Simulation summary

Within PET-OMAD-S (machine-learned potential), InCd (R-3m) is found to have a unit cell volume (hexagonal axes, Z = 3) of 140.0 Å³ and a volume per atom of 23.33 Å³. V<sub>2</sub>Hf<sub>2</sub>CN<sub>3</sub> (Cmmm) was studied in DFT (PBEsol), where its unit cell volume equals 164.9 Å³ and its number of atoms in the cell equals 16. Within Tersoff (force field), Ge7Si (P-4m2) is found to have a unit cell volume of 178.2 Å³ and a number of formula units Z of 1. MnCd5In (P1) was studied in DFT (r2SCAN), where its unit cell volume (7 atoms) equals 147.9 Å³. Within PET-OMat-S (machine-learned potential), Al<sub>3</sub>Au<sub>4</sub>La (P4/mmm) is found to have a unit cell volume (Z = 1) of 163.3 Å³. CuPd<sub>3</sub>Fe (Cmcm) was studied in PET-OMat-S (machine-learned potential), where its unit cell volume (Z = 4) equals 282.5 Å³ and its volume per atom equals 14.12 Å³. Within EAM (force field), titanium monoaluminide (C2/m) (remark: doubtful: it relaxed to a cell whose proportions differ from the given one's by over 8%) is found to have a unit cell volume of 140.9 Å³ and a number of atoms in the cell of 8. Within EAM (force field), AlCu<sub>2</sub>Pt (P-3m1) is found to have a unit cell volume (Z = 1) of 52.83 Å³. CsO3 (P21/c) was studied in DFT (PBEsol), where its unit cell volume equals 319.8 Å³ and its number of atoms in the cell equals 16. InPd<sub>4</sub>Sr (F-43m) was studied in DFT (PBEsol), where its unit cell volume (Z = 4) equals 439.4 Å³. PbFCl-type europium(II) fluoride bromide was studied in DFT (r2SCAN), where its unit cell volume (Z = 2) equals 129.1 Å³. lanthanum(III) sulfide (Pnma) was studied in DFT (r2SCAN), where its unit cell volume equals 505.0 Å³ and its number of formula units Z equals 4. Within SCAN, Zn<sub>3</sub>Hf (Pm-3m) is found to have a unit cell volume (4 atoms) of 62.40 Å³. Within DFT (r2SCAN), Y4Rh2Pd (I-42d) is found to have a unit cell volume of 644.8 Å³ and a number of atoms in the cell of 28. Within revPBE, NiSb3 (Im-3) is found to have a unit cell volume (Z = 8) of 806.0 Å³. Sr<sub>2</sub>OSe (P4/nmm) was studied in hybrid DFT (HSE06), where its unit cell volume equals 199.2 Å³ and its number of formula units Z equals 2.